DFT results

compound; space group; method; result
copper monoxide (CuO); P42/mmc, no. 131; PBEsol; "volume of the unit cell 42.84 Å³; number of formula units Z 2; volume per atom 10.71 Å³"
Si4Ge3Sn; Pm, no. 6; PET-OMat-S (machine-learned potential); "volume of the unit cell 186.8 Å³; number of formula units Z 1"
CrSeO6; P4/mmm; CHGNet 0.3.0 (machine-learned potential); "volume of the unit cell 98.02 Å³; number of atoms in the cell 8; volume per atom 12.25 Å³"
Y3NbO7; Pnma, no. 62; PBEsol; "volume of the unit cell (Z = 4) 571.9 Å³; volume per atom 13.00 Å³"
GeSi3; R-3m, no. 166; HSE06; volume of the unit cell (hexagonal axes, 24 atoms) 497.8 Å³
Sc4SbTe4; C2/m, no. 12; r²SCAN; "volume of the unit cell 504.3 Å³; number of formula units Z 2"
ScRhAl; I4mm; r²SCAN; volume of the unit cell (6 atoms) 99.24 Å³
Cd2Sn3ZnO6; P4mm, no. 99; rVV10; "volume of the unit cell 200.3 Å³; number of atoms in the cell 12"
B1 zirconium(IV) carbide; -; r²SCAN; "volume of the unit cell (8 atoms) 104.6 Å³; volume per atom 13.07 Å³"
Mg4SSe2Te; R3m; r²SCAN; "volume of the unit cell (hexagonal axes) 649.6 Å³; number of formula units Z 3; volume per atom 27.07 Å³"
RuPtAgTa; F-43m, no. 216; r²SCAN; "volume of the unit cell (16 atoms) 251.6 Å³; volume per atom 15.72 Å³"
beta-trilithium nitride; -; r²SCAN; "volume of the unit cell 67.48 Å³; number of atoms in the cell 8"